Simulation summary

the thallium copper indium chloride TlCu2InCl6 (space group No. 148) was studied in r²SCAN, where its unit cell volume (hexagonal axes, Z = 3) equals 826.9 Å³ and its volume per atom equals 27.56 Å³.